* Sr2FeZrO6 [Fm-3m]: r²SCAN+U E_above_hull 53 meV/atom, density of states at the Fermi level 0.13 per eV per atom, bare Sommerfeld coefficient 3.1 mJ/(mol K²), mass per unit volume 5.45 g cm⁻³